Computed values

| Compound | Space group | Functional | Result |
|---|---|---|---|
| Mn2RhIn | I4/mmm, tetragonal | r2SCAN | unit-cell volume (8 atoms) 127.0 Å³ |
| SrZn3Ti4O12 | Im-3, cubic | r2SCAN | unit-cell volume (Z = 2) 416.8 Å³; volume per atom 10.42 Å³ |